r²SCAN gives LiLa2MnSe5 [Cmc2_1, no. 36] an avg. Bader vol. (Li) of 3.8 Å3, an avg. Bader vol. (La) of 21.4 Å3, an avg. Bader vol. (Mn) of 12.4 Å3 and an avg. Bader vol. (Se) of 31.0 Å3.

r²SCAN gives Y3Rh2 [I4/mcm] a volume of 23 Å3/atom.

r²SCAN gives Rb2RuBr2F4 [P-1, no. 2] a splitting between the top valence band and the next same-spin band of 0.01 eV.

r2SCAN+U gives CaLaMnTiO6 [Pc, no. 7] a main component V_zz of the EFG tensor at Ca of -2.18 ×10²¹ V/m², a calcium electric field gradient (EFG) asymmetry parameter of 0.51, an unsigned quadrupole coupling constant (QCC) of Ca of 2.15 MHz, a position of the highest-frequency peak in the calcium NQR spectrum of 0.448 MHz, a main component V_zz of the EFG tensor at La of -11.2 ×10²¹ V/m² and a lanthanum electric field gradient (EFG) asymmetry parameter of 0.81.

r2SCAN+rVV10 predicts that Rb3NaAg2As2 [Pm, no. 6] has a conduction-band effective mass along b of 0.21 m₀, a m_e* (11° from c*) of 0.42 m₀ and an effective mass m_n* for electrons 11° away from the a axis of 0.47 m₀.

r2SCAN+rVV10 predicts that Pt2Te3 (0001) (R-3m) deposited on SrSi6N8 (010) (Imm2) (remark: this method failed a lab check: work of separation) has a work of interfacial separation of 0.29 J m⁻².

r²SCAN predicts that Ba2MgIr2Ga [Ibam] has a shear modulus G of 17.9 GPa, an elastic modulus (E) of 46.2 GPa, a Poisson coefficient of 0.29, a density of 8.25 g/cm³, a bulk modulus (K) of 34.5 GPa and a Ranganathan–Ostoja-Starzewski anisotropy index of 2.5.

r²SCAN predicts that a (010) slab of wolframite-type ScNbO4 has an E_surf of 1.0 J m⁻².

r2SCAN+rVV10 gives C9H8ClCoN3O3 [Cc, no. 9] an effective density of states for holes at room temperature of 1.8e+20 cm^-3, a splitting between the top valence band and the next same-spin band of 0.00 eV and a magnitude of the VBM offset between spin channels of 0.45 eV.

GGA-PBEsol gives CrIr [P4/mmm, no. 123] (with the lattice vectors of VIr) a density of states within about 0.2 eV of the Fermi energy of 1.049 states/eV per atom, an average v_F of 3.777 10⁵ m/s, a modulus of rigidity (Hill average) of 170.4 GPa, a Hill Young's modulus E_H of 418.1 GPa, an elastic stiffness constant C11 of 527.9 GPa and an elastic stiffness constant C12 of 61.42 GPa.

r2SCAN shifted to the HSE06 gap gives Mg3CdS4 [P-43m] a long-wavelength refractive index of 2.04, an ε_inf of 4.17, a real refractive index (589 nm) of 2.11, an Abbe number of 21, a lowest photon energy with direct absorption coefficient α_dir ≥ 1 μm⁻¹ of 3.79 eV and a computed excess of the optical onset over the energy gap of 0.01 eV.

r²SCAN predicts that Co6BP [C2, no. 5] has a minimum cobalt–boron bond distance d_min of 2.08 Å and a minimum cobalt–phosphorus bond distance d_min of 2.19 Å.

r2SCAN + SOC predicts that AgGaIBr3 [P1, no. 1] has an energy separation of the spin-split valence bands of 0.00 meV, a valence-band spin-splitting strength α_v of 0.09 eV Å, a magnitude of the conduction-band spin splitting of 0.00 meV and a CB spin-splitting coefficient α of 0.17 eV Å.

r²SCAN predicts that SrZnB2O5 [C2] (remark: signs depend on the cell's orientation) has a piezoelectric constant d14 of -3.4 pC/N, a piezoelectric constant d16 of 1.0 pC/N, a piezoelectric constant d21 of -1.5 pC/N, a piezoelectric constant d22 of -5.1 pC/N, a piezoelectric constant d23 of 4.3 pC/N and a piezoelectric constant d25 of -4.2 pC/N.

r2SCAN+rVV10 predicts that Cu2PtNiAl4 [Imma, no. 74] has a density of states within about 0.4 eV of the Fermi energy of 0.234 states/eV per atom and an energy relative to the ordered P4/mmm structure of -5.855 meV atom⁻¹.

r²SCAN gives AcPd2F8 [Immm, no. 71] a visible light transmittance of a 10 nm film of 81 %, a width of the hyperbolic frequency range of 1.93 eV and an average interband ε₂ between 800 and 2500 nm of 1.3.

r2SCAN+rVV10 predicts that InAsTe3 [P2_1/m, no. 11] has a DOS(E_F) of 0.024 per eV per atom.

r²SCAN gives HoRh [Pm-3m] an unscreened plasma energy ħω_pl of 4.7 eV, a v_F,rms of 0.61 ×10⁶ m/s, a total density of states at E_F (spin up + spin down) of 0.43 per eV per atom, a λ_ep of 0.11, a λ_tr of 0.11 and a phonon energy at which the cumulative transport electron-phonon coupling reaches half its total of 9.1 meV.

HSE predicts that O-site C complexed with Cu in an interstitial position (C_O–Cu_i) in α-quartz SiO2 has a binding energy for E_F at midgap (energy cost of separating the pair) of 1.77 eV and a binding energy for neutral defects (energy cost of separating the pair) of 4.34 eV.

r2SCAN+D3(BJ)-ATM predicts that a neutral vacant Se site (Vac_Se) (site 2 of 5) in Hf4S2Se5Te [Pm, no. 6] (48-atom supercell, elemental reference states) (remark: doubtful: it includes the strain energy of another functional's geometry) has a defect formation enthalpy ΔH_f of 3.9 eV.

GGA-PBEsol predicts that ZnHfO3 [R-3, no. 148] (remark: doubtful: two programs disagree under PBEsol) has an enthalpy of formation of -2.6 eV atom⁻¹.

r²SCAN predicts that a neutral vacant Sr site (Vac_Sr) in Sr3AgSn2 [Pnma, no. 62] has a M_tot(with vacancy) − M_tot(pristine) of 0.00 Bohr magnetons.

r²SCAN predicts that Ba2Ir4In13 [Cmc21] has an enthalpy of formation of -0.4 eV atom⁻¹.

r2SCAN+rVV10 gives Cs2TcBr6 [Fm-3m, no. 225] a site-averaged Tc spin moment (incl. induced contributions) of 3 Bohr magnetons.